Crystal & Space group & Method & Result \\
\hline
Ni$_7$V$_2$O$_{11}$ & Cm & r2SCAN+U & unit cell volume 390.4 Å³; number of formula units Z 2 \\
CsMg$_4$SbAs$_2$ & P4/mmm & DFT-LDA & unit cell volume 215.6 Å³; number of atoms in the cell 8 \\
Y$_2$CBrCl & P1 & rev-vdW-DF2 & unit cell volume 339.8 Å³; number of formula units Z 3 \\
ordered KTe$_{0.5}$S$_{1.5}$ & Cc & MACE-MPA-0 (machine-learned potential) & unit cell volume (24 atoms) 783.8 Å³ \\
Ba$_3$NiTa$_2$O$_9$ & P$\bar{3}$m1 & r2SCAN+U & unit cell volume 204.0 Å³; number of atoms in the cell 15; volume per atom 13.60 Å³ \\
Li$_6$CoCl$_8$ & Fm$\bar{3}$m & DFT (PBE) & unit cell volume (60 atoms) 1087 Å³; volume per atom 18.12 Å³ \\
Ga2Al5P7 & R3m & SevenNet-l3i5+D3(BJ) (machine-learned potential) & unit cell volume (hexagonal axes) 846.7 Å³; number of formula units Z 3 \\
AuCN & P6mm & rev-vdW-DF2 & unit cell volume 50.94 Å³; number of formula units Z 1; volume per atom 16.98 Å³ \\
Ba$_3$Si$_2$As$_4$ & C2/c & HSE06 hybrid DFT & unit cell volume 1103 Å³; number of atoms in the cell 36 \\
ordered Cs$_{0.5}$Rb$_{0.5}$SnBr$_3$ & P4/mmm & PET-OMat-S+D3(BJ) (machine-learned potential) & unit cell volume 784.1 Å³; number of atoms in the cell 20; volume per atom 39.20 Å³ \\
Fe$_8$Co$_2$Ga & C2/m & r2SCAN meta-GGA & unit cell volume 257.0 Å³; number of atoms in the cell 22 \\
V4O3F9 & P1 & r2SCAN+U & unit cell volume (Z = 1) 201.1 Å³ \\
Ba$_2$HgTeF$_4$ & P3m1 & rev-vdW-DF2 & unit cell volume 197.8 Å³; number of atoms in the cell 8 \\
Sr$_4$Bi$_2$O & P2$_1$/c & r2SCAN+rVV10 & unit cell volume (Z = 4) 929.9 Å³; volume per atom 33.21 Å³ \\
La$_2$Pa$_4$O$_{13}$ & C2/m & r2SCAN meta-GGA & unit cell volume (38 atoms) 495.9 Å³; volume per atom 13.05 Å³ \\
Pt$_3$PdSi$_4$ & Pm & DFT (PBE) & unit cell volume (Z = 1) 123.5 Å³; volume per atom 15.44 Å³ \\